Simulation summary

According to r²SCAN, orthorhombic Al2LaMg3 (Immm, No. 71) has a colour CIELAB (L*) of 86, a colour CIELAB (a*) of -3, a colour CIELAB (b*) of 2 and a colour CIELAB (C*) of 3.
According to r²SCAN, tetragonal Ni2RhSc3 (P4/mmm, No. 123) has a colour CIELAB (L*) of 67, a colour CIELAB (a*) of 10, a colour CIELAB (b*) of 4 and a colour CIELAB (C*) of 11.
According to r²SCAN, Ta10Ga6B (P-31m) has a colour CIELAB (L*) of 78, a colour CIELAB (a*) of -2, a colour CIELAB (b*) of 4 and a colour CIELAB (C*) of 5.
At the r²SCAN level, orthorhombic AgNi3Y4 (Pmm2, No. 25) shows a colour CIELAB (L*) of 80, a colour CIELAB (a*) of -1, a colour CIELAB (b*) of 3 and a colour CIELAB (C*) of 3.
At the r²SCAN level, tetragonal Mg2NiSc2 (I4/mmm, No. 139) shows a colour CIELAB (L*) of 80, a colour CIELAB (a*) of 1, a colour CIELAB (b*) of 6 and a colour CIELAB (C*) of 6.
At the r²SCAN level, hexagonal B4ScV (P6/mmm, No. 191) shows a colour CIELAB (L*) of 80, a colour CIELAB (a*) of -1, a colour CIELAB (b*) of 7 and a colour CIELAB (C*) of 7.
According to r²SCAN, monoclinic Ba5In4 (C2/m, No. 12) has a colour CIELAB (L*) of 75, a colour CIELAB (a*) of 1, a colour CIELAB (b*) of 2 and a colour CIELAB (C*) of 2.
According to r²SCAN, SrBe13 (Fm-3c) has a colour CIELAB (L*) of 78, a colour CIELAB (a*) of 0.00, a colour CIELAB (b*) of 7 and a colour CIELAB (C*) of 7.
According to r²SCAN, rhombohedral Ag9CaLa2 (R-3m, No. 166) has a colour CIELAB (L*) of 87, a colour CIELAB (a*) of -2, a colour CIELAB (b*) of 7 and a colour CIELAB (C*) of 8.
According to r²SCAN, monoclinic Nb5S2Se2 (C2/m, No. 12) has a colour CIELAB (L*) of 77, a colour CIELAB (a*) of 2, a colour CIELAB (b*) of 2 and a colour CIELAB (C*) of 3.
At the r²SCAN level, Y2PdCu (P21/m) shows a colour CIELAB (L*) of 78, a colour CIELAB (a*) of -2, a colour CIELAB (b*) of 12 and a colour CIELAB (C*) of 12.
At the r²SCAN level, cubic CoIrTiZr (F-43m, No. 216) shows a colour CIELAB (L*) of 74, a colour CIELAB (a*) of -2, a colour CIELAB (b*) of -2 and a colour CIELAB (C*) of 3.